Simulation summary

Calculations on Sn₃S₃Se₂Te (P3m1) (on the lattice of Zr3S3Se2Te) with vdW-DF3-opt2 yield an electronic density of states near the Fermi level (within about 0.2 eV) of 0.255 states/eV per atom.
With DFT (LDA), we obtain for NbIrTiAl (F-43m) (on the lattice of NbIrCuAl) an electronic density of states near the Fermi level (within about 0.2 eV) of 1.390 states/eV per atom, a Fermi-surface average of vF of 2.633 10⁵ m/s, a spin polarization ratio near the Fermi energy of 6.55 % and a largest local spin magnetic moment μ_spin of 0.507 Bohr magnetons.
Calculations on AuSn (P6/mmm) with AM05 yield an electronic density of states near the Fermi level (within about 0.2 eV) of 0.487 states/eV per atom.
Calculations on Pt₃S₃TeSe₂ (Cm) (+1.6% biaxial strain in the (001) plane) with DFT-PBEsol yield an electronic density of states near the Fermi level (within about 0.2 eV) of 0.155 states/eV per atom, a strain-induced change in total energy of 4.178 meV atom⁻¹ and a mean in-plane stress (negative in compression) of 2.039 GPa.
Calculations on VTi₄N₄ (I4/m) with r2SCAN+rVV10 yield an electronic density of states near the Fermi level (within about 0.2 eV) of 0.427 states/eV per atom.
Calculations on Zr₂ScZn (P4mm) (on the lattice of MgScZr2) with DFT (LDA) yield an electronic density of states near the Fermi level (within about 0.2 eV) of 1.167 states/eV per atom and a Fermi-surface average of vF of 1.941 10⁵ m/s.
Calculations on Bi₂In₆Ni(101̄0) surface (P6̄2m) (13.8 Å film) with hybrid DFT (HSE06) yield an electronic density of states near the Fermi level (within about 0.2 eV) of 0.348 states/eV per atom.
Calculations on CrCa₂O₄ (I4/mmm) with DFT-PBEsol yield an electronic density of states near the Fermi level (within about 0.2 eV) of 0.332 states/eV per atom, a spin polarization ratio near the Fermi energy of 87.21 % and a largest local spin magnetic moment μ_spin of 1.469 Bohr magnetons.
With WC, we obtain for Ga₃RuMg₂ (R3̄m) an electronic density of states near the Fermi level (within about 0.2 eV) of 0.383 states/eV per atom.
With PBEsol+SOC, we obtain for ScGdSi(100) surface (I4/mmm) (4.2 Å film) an electronic density of states near the Fermi level (within about 0.2 eV) of 1.904 states/eV per atom, a largest local spin magnetic moment μ_spin of 6.883 Bohr magnetons and a maximum absolute local orbital moment of 0.117 Bohr magnetons.
With DFT (LDA), we obtain for Ni₄Ta₃ (I4/mmm) (-1% uniaxial strain along [100]) an electronic density of states near the Fermi level (within about 0.2 eV) of 0.522 states/eV per atom.
Calculations on infinite-layer SrCuO2 (P4/mmm) (+2.4% uniaxial strain along [110]) with HISS yield an electronic density of states near the Fermi level (within about 0.2 eV) of 0.138 states/eV per atom.
Calculations on GaCuMn (P6̄2m) with vdW-DF-cx yield an electronic density of states near the Fermi level (within about 0.2 eV) of 0.604 states/eV per atom, a spin polarization ratio near the Fermi energy of -36.39 % and a largest local spin magnetic moment μ_spin of 3.240 Bohr magnetons.
Calculations on orthorhombic PtSi (Pnma) (+3% biaxial strain in the (100) plane) with optB86b-vdW yield an electronic density of states near the Fermi level (within about 0.2 eV) of 0.266 states/eV per atom.
Calculations on Pt₂Nb₃ (P6₃/mmc) (on the lattice of Mo3Pt2) with rMS-RPBEl yield an electronic density of states near the Fermi level (within about 0.2 eV) of 0.763 states/eV per atom.
Calculations on Ta4ZnSnC2 (P-6m2) with DFT-PBEsol yield an electronic density of states near the Fermi level (within about 0.2 eV) of 0.505 states/eV per atom.
With HSE12, we obtain for Mn2FeGa (F-43m) an electronic density of states near the Fermi level (within about 0.2 eV) of 0.288 states/eV per atom, a spin polarization ratio near the Fermi energy of -33.85 % and a largest local spin magnetic moment μ_spin of 4.417 Bohr magnetons.
With LDA+SOC, we obtain for NiFe₂Re (P4/mmm) (at 2.5 GPa) an electronic density of states near the Fermi level (within about 0.2 eV) of 1.236 states/eV per atom, a largest local spin magnetic moment μ_spin of 0.875 Bohr magnetons and a maximum absolute local orbital moment of 0.051 Bohr magnetons.
With DFT (LDA), we obtain for TiAu2Zn (P4/mmm) (on the lattice of ScAu2Zn) an electronic density of states near the Fermi level (within about 0.2 eV) of 0.861 states/eV per atom, a Fermi-surface average of vF of 3.636 10⁵ m/s, a spin polarization ratio near the Fermi energy of 17.25 % and a largest local spin magnetic moment μ_spin of 0.486 Bohr magnetons.
Calculations on Ir₃Ag₃Co₂ (Amm2) with hybrid DFT (HSE06) yield an electronic density of states near the Fermi level (within about 0.2 eV) of 0.384 states/eV per atom, a spin polarization ratio near the Fermi energy of -32.89 % and a largest local spin magnetic moment μ_spin of 2.339 Bohr magnetons.
With WC, we obtain for CuPdLaY (F4̄3m) (on the lattice of YScPdCu) an electronic density of states near the Fermi level (within about 0.2 eV) of 0.789 states/eV per atom and a Fermi-surface average of vF of 4.104 10⁵ m/s.
Calculations on Sn5STe4 (R-3m) (on the lattice of Ge5STe4) with DFT-PBEsol yield an electronic density of states near the Fermi level (within about 0.2 eV) of 0.149 states/eV per atom.
Calculations on ZnAu₃ (P6₃/mmc) with hybrid DFT (HSE06) yield an electronic density of states near the Fermi level (within about 0.2 eV) of 0.217 states/eV per atom.
Calculations on Ti₄C₂SbAs (P6̄m2) with MS-PBEl yield an electronic density of states near the Fermi level (within about 0.2 eV) of 0.522 states/eV per atom.